DFT results

Formula, Space group, Case, Method, Remark, Result
Ra2B5O9I, Pnn2, "I vacancy, site 2b at 0 0.5 -0.13", r²SCAN with HSE06 band edges, -, "E_ZPL (hole capture, initial charge 0) 3.55 eV; Franck–Condon shift for hole capture at charge 0 0.62 eV; mean phonon energy of the q → q + 1 hole-capture transition with q = 0 56 meV; classical NMP hole-capture barrier (initial charge state 0) 3.49 eV; peak photon energy emitted if hole capture by the 0 charge state is radiative 2.93 eV; emission bandwidth at room temperature for hole capture by a center of charge 0 0.49 eV"
InCu2Ca8, No. 12, -, r2SCAN, -, ε_2^inter(0.5 eV) 86; ε_2^inter(0.75 eV) 56; ε_2^inter(1 eV) 35; ε_2^inter(1.25 eV) 23; ε_2^inter(1.5 eV) 16; ε_2^inter(2 eV) 9.1
CuSiO3, No. 51, -, AM05+SOC, not the ground state, magnetization M 0.20 μB per atom
HfHgF6, No. 148, -, r2SCAN, -, volume 16.3 Å3/atom
TaTiPt2, P4/mmm, -, LDA (VWN), -, calculated electronic band gap 0.00 eV
ZrMnGe2, P4/nmm, -, r2SCAN, -, largest sphere-integrated spin magnetic moment 3.52 μB
TaO5P, No. 9, -, r2SCAN, -, NLO coefficient d_powder 3.52 pm/V; max. d_SHG (all polarizations parallel) 7.66 pm/V; Miller δ 0.183 pm/V
ScYO3, No. 73, "Sc-site vacancy, 8b site (0.25, 0.25, 0.25), under growth conditions most favorable to the defect", r²SCAN with HSE06 band edges, further charges may be stable, formation energy E_f of the defect with charge -3 for a Fermi level at the top of the valence band 9.87 eV
Hf2N, No. 136, (110) slab, r2SCAN, -, work function φ 3.57 eV
DyO2H2Cl, No. 11, -, r²SCAN+rVV10 shifted to the HSE06 gap, -, long-wavelength index of refraction 1.81; electronic dielectric constant 3.29; RI at 589 nm 1.84; zero-frequency electronic birefringence Δn(0) 0.054; birefringence Δn at 589 nm 0.056; Abbe value 55
RuZr2N3, No. 164, -, PET-OMat-S (machine-learned potential), -, modulus of rigidity (Hill average) 137.3 GPa; Hill-averaged Young's modulus 350.6 GPa; C11 458.0 GPa; C12 151.6 GPa; C13 192.5 GPa; C33 371.6 GPa
TiZr2Si6, No. 21, -, vdW-DF2, -, density of states within about 0.2 eV of the Fermi energy 0.503 states/eV per atom
CaHgSn, -, "(10-10) film, about 8 Å thick, with Cd for the outermost Hg", r2SCAN, -, density of states within about 0.2 eV of the Fermi energy 0.584 states/eV per atom
glassy Al0.61Zr0.31Hf0.08Ox, -, -, r²SCAN+rVV10, a learned potential made the glass; this method failed its lab check; its conductivities tend to be low, k_AF (T = 100 K) 0.446 W m-1 K-1; k_AF (T = 150 K) 0.682 W m-1 K-1; k_AF (T = 200 K) 0.866 W m-1 K-1; k_AF (T = 250 K) 1.00 W m-1 K-1; k_AF (T = 400 K) 1.23 W m-1 K-1; k_AF (T = 500 K) 1.30 W m-1 K-1
Ga3NiHf2, No. 8, -, r2SCAN, -, volume 16.1 Å3/atom
Rb2K2CdBi2, R-3m, +2% biaxial strain in the (10-10) plane, r2SCAN, -, volume 50.9 Å3/atom
Ir2La6Se3S, No. 12, -, r²SCAN+rVV10, -, number of 4p electrons per selenium atom in filled states 4.5; centre of gravity of the occupied Se 4p states with respect to the Fermi energy -3.89 eV; number of 3p electrons per sulfur atom in filled states 4.6; centre of gravity of the occupied S 3p states with respect to the Fermi energy -4.45 eV
Ti4NbGa3, I4/mmm, -, PET-OMAD-S (machine-learned potential), -, C44 80.63 GPa; Poisson's ratio ν_H in the Hill approximation 0.388; longitudinal sound velocity v_l (polycrystalline) 4.979 km s⁻¹; transverse sound velocity v_t of the polycrystalline aggregate 2.128 km s⁻¹; Debye temperature derived from elastic moduli 286.2 K
amorphous Sr37Al21Si21Ta21 oxide, -, -, r2SCAN, a learned potential made the glass, ΔE_f -3.158 eV per atom
V3N2, No. 167, -, r2SCAN, -, percent change in lattice parameter a per 1% change in volume 0.34; percent change in lattice parameter c per 1% change in volume 0.32
Ni6Ge2Sb, P-62m, 121Sb Mössbauer spectrum, r2SCAN, -, Sb Mössbauer isomer shift with respect to InSb 2.62 mm/s; Sb quadrupole coupling constant -7.49 mm/s; electric field gradient V_zz at Sb 17.1 ×10²¹ V/m²; Sb quadrupolar asymmetry parameter η_Q 0.00
CdYbFrTe3, No. 63, -, r²SCAN+rVV10, -, magnitude of the Yb spin magnetic moment with spin-orbit coupling 0.41 μB
Ti2Sr2O5, No. 74, "(010) slab, TiO-terminated, with O beneath and, on the other side, O-terminated, with Sr beneath", r2SCAN, -, surface energy averaged over both terminations 1.10 J m-2; mean direction-averaged surface stress (tensile positive) 0.5 N/m
PdPtSb2, P-3m1, "(10-10) surface, 14.3 Å film", HSE06, -, density of states within about 0.2 eV of the Fermi energy 0.312 states/eV per atom
MnMg3Cl8, No. 166, -, r²SCAN+U+rVV10, -, ΔE to next VB (same spin) 0.19 eV
Cu4Na2S3, No. 12, "interstitial S, Δμ at the growth limit of lowest defect ΔH_f", r²SCAN with HSE06 band edges, further charges may be stable, midgap formation energy 1.83 eV
C22H8NiO6S12, No. 14, at p = 1.5 GPa, r²SCAN+D3(BJ), doubtful: the result may have an error that comes from the set-up or the analysis, electron effective mass m* 2.25 m0
Sr6Sn2NF, Fm-3m, -, r²SCAN+rVV10, -, avg. Bader vol. (Sr) 21.0 Å3; avg. Bader vol. (Sn) 59.9 Å3; avg. Bader vol. (N) 18.8 Å3; avg. Bader vol. (F) 15.1 Å3
MgBrAt, C2/m, "sheet, 1 layer", LDA, -, cleavage energy 0.14 J m-2
CrMgSF5, No. 1, -, r²SCAN+U, -, "electron effective mass for density of states calculations 25 m0; effective density of states at the conduction band edge at room temperature 3.1e+21 cm⁻³; separation between the lowest conduction band and the next one of the same spin 0.28 eV; m*_DOS,h 25 m0; effective valence band density of states (300 K) 3.1e+21 cm⁻³; ΔE to next VB (same spin) 0.08 eV"
La2IrGa7, P-4m2, -, r2SCAN, -, ε_2^inter(3 eV) 15; ε_2^inter(5 eV) 8.9
Cd3BeTe4, I-42m, -, r²SCAN+rVV10, -, E_f -0.49 eV per atom